- VO(SO4)·6H2O (P-1): r²SCAN+U+rVV10 shear modulus 13.1 GPa, Young's modulus 34.1 GPa, Poisson ratio 0.30, density 2.08 g/cm³, hydrostatic bulk modulus 24.9 GPa, universal anisotropy index 1.2 [experiment: VOSO4(H2O)6 (stanleyite): density = 1.95 g/cm³ (specific gravity)]
- VTaAg6Se8 (P-4m2): r²SCAN+rVV10 and r²SCAN (remark: signs depend on the cell's orientation) piezoelectric stress coefficient (e15) -0.08 C/m², piezoelectric stress coefficient (e31) -0.08 C/m²
- Fm-3m Al(100) on Fd-3m YRh2(100): r²SCAN+rVV10 work of separation 3.96 J/m², shortest distance across 2.32 Å, contact potential -0.0712 eV
- ordered PtSe0.5S0.5 (P4/mmm): BEEF-vdW density of states within about 0.4 eV of the Fermi level 0.534 states/eV per atom, shear modulus (Hill average) 31.17 GPa, Young's modulus (Hill average) 86.22 GPa, energy of mixing from PtS and PtSe in the Fm-3m structure 31.84 meV/atom, Poisson's ratio (Hill average) 0.383, longitudinal speed of sound in a polycrystal 3.747 km/s
- La3TiAl2O9 (P-3m1): DFT (r2SCAN) volume 11 Å³/atom
- PbF4(001)/BaZnO2(01-12) stack: r²SCAN+rVV10 work of separation 1.74 J/m², shortest distance across 2.01 Å, interface dipole 3.31 eV
- RhScNd2O6 (P21/c): DFT (r2SCAN) distance to the next valence band 0.00 eV
- NpULi2N4 (I-4m2), 237Np Mössbauer parameters: DFT (r2SCAN) isomer shift against NpAl2 (Np) -18 mm/s